Computed values

Q: What does r2SCAN-L give for the neutral Mg vacancy (V(Mg)) in AlMgRu4Sc2 (#123) (32-atom cell, from the pure elements) (remark: doubtful: it includes the strain energy of another functional's geometry)?
A: The defect formation energy is 3.10 eV.

Q: What does hybrid DFT (HSE06) give for a neutral P-on-Hg antisite in Sr2HgPBi (P21/m) (30-atom cell, from the pure elements) (remark: doubtful: it includes the strain energy of another functional's geometry)?
A: The defect formation energy is 0.97 eV.

Q: What does rev-vdW-DF2 give for the neutral S vacancy (V(S)) in Hg2SO4 (mercurous sulfate) (#13) (28-atom cell, from the pure elements)?
A: The defect formation energy is 7.97 eV.

Task: estimate the DFT (LDA) result for the neutral Rb vacancy (V(Rb)) in Rb2TcCl6 (rubidium hexachlorotechnetate(IV)) (#225) (36-atom cell, from the pure elements).
Answer: defect formation energy 4.53 eV

Task: estimate the hybrid DFT (HSE06) result for a neutral P-on-Al antisite (P(Al)) (site 1 of 2) in Al2Ga5P7 (#8) (42-atom cell, from the pure elements) (remark: doubtful: it includes the strain energy of another functional's geometry).
Answer: defect formation energy 3.72 eV

Q: What does N12 give for the neutral S vacancy (V(S)) (next to 3 Mg and 1 Zn) in HgMg2S5Zn2 (#8) (30-atom cell, from the pure elements) (remark: doubtful: it includes the strain energy of another functional's geometry)?
A: The defect formation energy is 3.93 eV.

Q: What does MACE-MPA-0 (machine-learned potential) give for a neutral Zr-on-Rh antisite (Zr(Rh)) in MoRhZr2 (#123) (32-atom cell, from the pure elements)?
A: The defect formation energy is 2.58 eV.

Q: What does DFT (LDA) give for the neutral Se vacancy (V(Se)) (site 7 of 7) in Ga3In5Se7Te (#156) (48-atom cell, from the pure elements) (remark: doubtful: it includes the strain energy of another functional's geometry)?
A: The defect formation energy is 3.25 eV.

Task: estimate the DFT (r2SCAN) result for the neutral Mg vacancy (V(Mg)) in CdMg30O32Zn (#123) (site 8t at 0.25 0.5 0.25, Mg-rich).
Answer: defect formation energy 7.36 eV

Q: What does MACE-MPA-0 (machine-learned potential) give for a neutral Al vacancy (next to 1 P and 3 Sb) in Al4PAsSb2 (R3m) (32-atom cell, from the pure elements)?
A: The defect formation energy is 1.71 eV.

Q: What does DFT (r2SCAN) give for a neutral Nb-on-Ta antisite in Ta2NbWS8 (P-6m2) (36-atom cell, from the pure elements) (remark: doubtful: it includes the strain energy of another functional's geometry)?
A: The defect formation energy is -0.02 eV.

Task: estimate the PET-OMat-S (machine-learned potential) result for a neutral Fe-on-Ge antisite (Fe(Ge)) (next to 6 Fe) in CoFe5Ge6 (#10) (24-atom cell, from the pure elements).
Answer: defect formation energy 0.93 eV

Task: estimate the SevenNet-0 (machine-learned potential) result for a neutral Pt-on-Ir antisite in Sc4IrPt2Zn (R-3m) (32-atom cell, from the pure elements).
Answer: defect formation energy -0.42 eV

Q: What does DFT (PBEsol) give for the neutral Al vacancy (V(Al)) (site 1 of 3) in Al5PRu6 (#71) (24-atom cell, from the pure elements)?
A: The defect formation energy is 3.63 eV.

Task: estimate the DFT (r2SCAN) result for the neutral Te vacancy (V(Te)) (site 4 of 5) in SeTe7Zn8 (#8) (32-atom cell, from the pure elements).
Answer: defect formation energy 3.30 eV

Task: estimate the DFT (PBEsol) result for the neutral Cs vacancy (V(Cs)) in BaCs2Sn2Te4 (#12) (27-atom cell, from the pure elements).
Answer: defect formation energy 2.49 eV